First-principles data

We ran r2SCAN on VFe4Ni15 (P4/mmm) and found that its minimum Fe–Ni interatomic distance is 2.47 Å, its shortest Ni–Ni distance is 2.48 Å and its minimum V–Ni interatomic distance is 2.48 Å.
We ran r2SCAN+rVV10 on Sr2GeBr6 (P2_1/c, no. 14) and found that its minimum Ge–Br interatomic distance is 2.76 Å and its minimum Sr–Br interatomic distance is 3.05 Å.
We ran r2SCAN on Y2Pd4CuAs3 (P-4m2, no. 115) and found that its minimum Pd–As interatomic distance is 2.38 Å, its minimum Pd–Cu interatomic distance is 2.48 Å and its minimum Y–As interatomic distance is 3.14 Å.
We ran r2SCAN on MoPd6Pt (Amm2) and found that its minimum Mo–Pt interatomic distance is 2.71 Å, its minimum Pd–Pt interatomic distance is 2.72 Å and its shortest Pd–Pd distance is 2.73 Å.
We ran r2SCAN on Y4NiPd3 (Pmm2, no. 25) and found that its minimum Ni–Pd interatomic distance is 2.78 Å, its shortest Pd–Pd distance is 2.86 Å, its minimum Y–Ni interatomic distance is 2.86 Å and its minimum Y–Pd interatomic distance is 2.89 Å.
When Ce4ReBr5 (C2/m) is calculated with r2SCAN+U, the minimum Ce–Re interatomic distance is 2.60 Å and the minimum Ce–Br interatomic distance is 3.03 Å.
When ScNi2Ge (P6_3/mmc, no. 194) is calculated with r2SCAN, the minimum Ni–Ge interatomic distance is 2.40 Å and the minimum Sc–Ni interatomic distance is 2.69 Å.
We ran r2SCAN+rVV10 on La4PtBr5 (P-1, no. 2) and found that its minimum La–Pt interatomic distance is 2.72 Å and its minimum La–Br interatomic distance is 3.05 Å.
When Y4CuSeS2 (P2/m, no. 10) is calculated with r2SCAN, the minimum Y–S interatomic distance is 2.76 Å, the minimum Y–Cu interatomic distance is 2.80 Å and the minimum Y–Se interatomic distance is 2.87 Å.
We ran r2SCAN+rVV10 on LaBi2Sb2 (Cmcm, no. 63) and found that its minimum Bi–Sb interatomic distance is 3.13 Å, its shortest Sb–Sb distance is 3.16 Å, its shortest Bi–Bi distance is 3.18 Å and its minimum La–Sb interatomic distance is 3.29 Å.
We ran r2SCAN on Y2Ir3Al (R-3m, no. 166) and found that its minimum Ir–Al interatomic distance is 2.56 Å and its minimum Y–Ir interatomic distance is 2.94 Å.
When YCuSn3 (Pbcm) is calculated with r2SCAN, the minimum Cu–Sn interatomic distance is 2.67 Å, the shortest Sn–Sn distance is 3.02 Å and the minimum Y–Sn interatomic distance is 3.12 Å.
We ran r2SCAN+rVV10 on Zn2In2S5 (P6_3mc, no. 186) and found that its minimum Zn–S interatomic distance is 2.23 Å and its minimum In–S interatomic distance is 2.45 Å.
We ran r2SCAN+rVV10 on Cs3Y2NpS6 (C2/m) and found that its minimum Y–S interatomic distance is 2.77 Å, its minimum Np–S interatomic distance is 2.83 Å and its minimum Cs–S interatomic distance is 3.44 Å.
When Ac2GaAlO6 (Fm-3m, no. 225) is calculated with r2SCAN, the minimum Al–O interatomic distance is 1.92 Å, the minimum Ga–O interatomic distance is 1.99 Å and the minimum Ac–O interatomic distance is 2.76 Å.
When YZn2Al (Cmcm, no. 63) is calculated with r2SCAN, the shortest Zn–Zn distance is 2.41 Å, the minimum Zn–Al interatomic distance is 2.46 Å and the minimum Y–Al interatomic distance is 3.12 Å.
We ran r2SCAN+U+rVV10 on Rb3NaCr2Br9 (P-3m1, no. 164) and found that its minimum Cr–Br interatomic distance is 2.52 Å, its minimum Na–Br interatomic distance is 2.80 Å and its minimum Rb–Br interatomic distance is 3.70 Å.
We ran r2SCAN on VCrInC (P-3m1, no. 164) and found that its minimum Cr–C interatomic distance is 2.02 Å, its minimum V–C interatomic distance is 2.04 Å and its minimum V–In interatomic distance is 2.92 Å.
We ran r2SCAN+U on Mg6CrVO8 (P4/mmm, no. 123) and found that its minimum Mg–O interatomic distance is 2.08 Å, its minimum Cr–O interatomic distance is 2.13 Å and its minimum V–O interatomic distance is 2.13 Å.
We ran r2SCAN+rVV10 on Rb3Cu2HgCl9 (P-3m1, no. 164) and found that its minimum Cu–Cl interatomic distance is 2.41 Å, its minimum Hg–Cl interatomic distance is 2.61 Å and its minimum Rb–Cl interatomic distance is 3.47 Å.
We ran r2SCAN+U on Rb2NaPuBr5 (Cmc21) and found that its minimum Na–Br interatomic distance is 2.75 Å, its minimum Pu–Br interatomic distance is 3.02 Å and its minimum Rb–Br interatomic distance is 3.37 Å.
We ran r2SCAN on SrAg6Al6 (Immm, no. 71) and found that its minimum Ag–Al interatomic distance is 2.70 Å, its shortest Al–Al distance is 2.70 Å and its minimum Sr–Ag interatomic distance is 3.14 Å.
When CaInVCl6 (P312, no. 149) is calculated with r2SCAN+U+rVV10, the minimum V–Cl interatomic distance is 2.40 Å, the minimum Ca–Cl interatomic distance is 2.72 Å and the minimum In–Cl interatomic distance is 3.10 Å.
When C10H5ClF2N2OS (P-1) is calculated with r2SCAN+rVV10, the minimum C–Cl interatomic distance is 1.71 Å and the minimum C–S interatomic distance is 1.74 Å.